Calculated properties

Q: What does r²SCAN+D3(BJ) give for rhombohedral TaSe2 (space group R-3m, #166)?
A: The cell volume (hexagonal axes, 18 atoms) is 400.0 Å³.

Task: estimate the MACE-MPA-0+D3(BJ) (machine-learned potential) result for Mg2TiSnO6 (space group R3).
Answer: cell volume (hexagonal axes, Z = 3) 328.8 Å³

Task: estimate the r²SCAN+rVV10 result for orthorhombic RbHSeO4 (space group P2_12_12_1, #19).
Answer: cell volume (28 atoms) 430.1 Å³

Q: What does LDA give for bcc Mo?
A: The cell volume (2 atoms) is 30.30 Å³ and the volume per atom is 15.15 Å³.

Q: What does MACE-MPA-0 (machine-learned potential) give for monoclinic NiCu3Al (space group Cm, #8)?
A: The cell volume (10 atoms) is 123.7 Å³ and the volume per atom is 12.37 Å³.

Task: estimate the r²SCAN result for orthorhombic Y4BSe3 (space group Cmmm, #65).
Answer: cell volume 369.0 Å³ and number of formula units Z 2

Q: What does PBEsol give for tetragonal La2ScInN (space group P4/mmm, #123)?
A: The cell volume is 116.5 Å³ and the number of atoms in the cell is 5.

Q: What does r²SCAN give for orthorhombic Bi3TiO7 (space group C222_1, #20)?
A: The cell volume (44 atoms) is 616.4 Å³.

Task: estimate the r²SCAN result for triclinic Sr4HfN4 (space group P-1, #2).
Answer: cell volume 351.2 Å³ and number of atoms in the cell 18

Q: What does PBEsol give for wurtzite GaN?
A: The cell volume (4 atoms) is 45.43 Å³ and the volume per atom is 11.36 Å³.

Task: estimate the PBEsol result for MgCdHg2Te4 (space group I-42m).
Answer: cell volume 547.1 Å³ and number of formula units Z 2

Q: What does MACE-MPA-0 (machine-learned potential) give for LuBiO3 (space group R3c)?
A: The cell volume (hexagonal axes, Z = 6) is 461.2 Å³ and the volume per atom is 15.37 Å³.

Q: What does MACE-MPA-0+D3(BJ) (machine-learned potential) give for tetragonal Cu2GaAlS4 (space group I-4, #82)?
A: The cell volume (16 atoms) is 292.5 Å³.

Q: What does r²SCAN give for orthorhombic YWN3 (space group Ima2, #46)?
A: The cell volume (20 atoms) is 241.6 Å³.

Task: estimate the r²SCAN+SOC result for CaLa2CuAl3Ge2 (space group Amm2).
Answer: cell volume (Z = 2) 395.3 Å³

Task: estimate the PBE result for orthorhombic TiMo (space group Imma, #74).
Answer: cell volume 128.8 Å³ and number of formula units Z 4

Task: estimate the r²SCAN result for tetragonal NbVAl6 (space group P4/mmm, #123).
Answer: cell volume 121.0 Å³ and number of formula units Z 1

Q: What does PBEsol give for In2Al2PAs3 (space group Cmmm)?
A: The cell volume is 320.0 Å³ and the number of formula units Z is 2.

Task: estimate the r²SCAN result for orthorhombic Cu3MnTe2S2 (space group Cmm2, #35).
Answer: cell volume (16 atoms) 356.5 Å³ and volume per atom 22.28 Å³

Task: estimate the r²SCAN result for trigonal BaBiPO6 (space group P312, #149).
Answer: cell volume 131.6 Å³, number of formula units Z 1 and volume per atom 14.63 Å³

Task: estimate the PBEsol result for hexagonal WN (space group P6_3/mmc, #194).
Answer: cell volume (Z = 4) 79.81 Å³ and volume per atom 9.976 Å³

Task: estimate the PBE+D3 result for Ga3PAsSb (space group P3m1).
Answer: cell volume (6 atoms) 145.6 Å³

Task: estimate the r²SCAN result for hexagonal Zr3Nb2NiBi3 (space group P6_3/mcm, #193).
Answer: cell volume (18 atoms) 372.6 Å³ and volume per atom 20.70 Å³

Q: What does r²SCAN give for Lu2ZnS4 (space group Pnma)?
A: The cell volume (Z = 4) is 635.0 Å³.

Q: What does r²SCAN give for tetragonal Mg2HgZnSe4 (space group P-4m2, #115)?
A: The cell volume is 209.1 Å³ and the number of atoms in the cell is 8.

Q: What does PBE+D3 give for parascandolaite (KMgF3)?
A: The cell volume (Z = 1) is 65.90 Å³.

Q: What does r²SCAN+D3(BJ) give for triclinic C18H4Br4N4S4 (space group P-1, #2)?
A: The cell volume is 489.3 Å³ and the number of atoms in the cell is 34.

Q: What does r²SCAN give for NiVTe2 (space group Pmna)?
A: The cell volume is 369.0 Å³ and the number of formula units Z is 4.

Task: estimate the r²SCAN result for rhombohedral SrB2S4 (space group R-3, #148).
Answer: cell volume (hexagonal axes) 1424 Å³ and number of atoms in the cell 63

Q: What does r²SCAN+rVV10 give for ZnCN2 (space group I-4m2)?
A: The cell volume (8 atoms) is 102.5 Å³.

Task: estimate the PET-MAD-S 1.6 (machine-learned potential) result for cubic TiVMoPt (space group F-43m, #216).
Answer: cell volume 235.9 Å³ and number of formula units Z 4

Task: estimate the HSE06 result for tetragonal Ir3ZnGa2 (space group P4/mmm, #123).
Answer: cell volume 82.05 Å³, number of formula units Z 1 and volume per atom 13.68 Å³